Simulation summary

formula	space group	method	remark	result	experiment
RuNbO4	I41md, No. 109	r2SCAN meta-GGA	-	E_hull 18 meV/atom; E_coh 6.13 eV atom⁻¹; total DOS at the Fermi energy 0.11 per eV per atom; bare electronic specific heat coefficient γ 1.56 mJ/(mol K²); density 6.39 g/cm^3	-
Y3Fe4Si4	I-43m, No. 217	r2SCAN meta-GGA	-	E_hull 118 meV/atom; E_coh 4.99 eV atom⁻¹; total DOS at the Fermi energy 0.70 per eV per atom; bare electronic specific heat coefficient γ 18.0 mJ/(mol K²); density 5.33 g/cm^3	-
Tb4IrIn	F-43m, No. 216	r2SCAN meta-GGA	4f levels left out	E_hull 0.0 meV/atom; total DOS at the Fermi energy 0.61 per eV per atom; bare electronic specific heat coefficient γ 8.64 mJ/(mol K²); density 9.82 g/cm^3; formation energy E_f calculated with spin–orbit coupling (SOC) -0.688 eV atom⁻¹	-
ScBeB4	Pbam, No. 55	r2SCAN meta-GGA	-	E_hull 0.0 meV/atom; E_coh 5.97 eV atom⁻¹; total DOS at the Fermi energy 0.10 per eV per atom; bare electronic specific heat coefficient γ 1.44 mJ/(mol K²); density 3.17 g/cm^3	-
Rb (elemental rubidium)	I41/amd, No. 141	r2SCAN meta-GGA	-	E_hull 61 meV/atom; E_coh 0.69 eV atom⁻¹; total DOS at the Fermi energy 0.88 per eV per atom; bare electronic specific heat coefficient γ 2.08 mJ/(mol K²); density 1.46 g/cm^3	Rb (Im-3m): cohesive energy = 19.6 kcal/mol, or 0.85 eV per atom (heat of atomization), Sommerfeld coefficient = 2.41 mJ/(mol K²) (low-temperature calorimetry), density = 1.53 g/cm³ (at STP)
Ca3MgRh8	R3m, No. 160	r2SCAN meta-GGA	-	E_hull 30 meV/atom; E_coh 4.68 eV atom⁻¹; total DOS at the Fermi energy 1.06 per eV per atom; bare electronic specific heat coefficient γ 30.1 mJ/(mol K²); density 7.81 g/cm^3	-
MgMnAu2	Fm-3m, No. 225	r2SCAN meta-GGA	-	E_hull 23 meV/atom; E_coh 3.40 eV atom⁻¹; total DOS at the Fermi energy 0.35 per eV per atom; bare electronic specific heat coefficient γ 3.36 mJ/(mol K²); density 11.6 g/cm^3; formation energy E_f calculated with spin–orbit coupling (SOC) -0.468 eV atom⁻¹	-
Ba3YIr2O9	P-3m1, No. 164	r2SCAN meta-GGA	-	E_hull 18 meV/atom; E_coh 5.69 eV atom⁻¹; total DOS at the Fermi energy 0.21 per eV per atom; bare electronic specific heat coefficient γ 7.5 mJ/(mol K²); density 8.13 g/cm^3; formation energy E_f calculated with spin–orbit coupling (SOC) -2.370 eV atom⁻¹	-
Pb2MnSbO8	C2/m, No. 12	r2SCAN meta-GGA	-	E_hull 112 meV/atom; E_coh 4.19 eV atom⁻¹; total DOS at the Fermi energy 0.07 per eV per atom; bare electronic specific heat coefficient γ 2.0 mJ/(mol K²); density 7.96 g/cm^3; formation energy E_f calculated with spin–orbit coupling (SOC) -1.299 eV atom⁻¹	-
ZrCrPd14	P4/mmm	r2SCAN meta-GGA	-	E_hull 22 meV/atom; E_coh 4.43 eV atom⁻¹; total DOS at the Fermi energy 1.11 per eV per atom; bare electronic specific heat coefficient γ 41.9 mJ/(mol K²); density 11.17 g/cm^3	-
SrCaAgGa	Amm2, No. 38	r2SCAN meta-GGA	-	E_hull 71 meV/atom; E_coh 2.74 eV atom⁻¹; total DOS at the Fermi energy 0.86 per eV per atom; bare electronic specific heat coefficient γ 8.08 mJ/(mol K²); density 4.35 g/cm^3	-
CaAuAl	Pnma, No. 62	r2SCAN meta-GGA	-	E_hull 0.0 meV/atom; E_coh 3.78 eV atom⁻¹; total DOS at the Fermi energy 0.34 per eV per atom; bare electronic specific heat coefficient γ 2.37 mJ/(mol K²); density 6.88 g/cm^3; formation energy E_f calculated with spin–orbit coupling (SOC) -0.779 eV atom⁻¹	-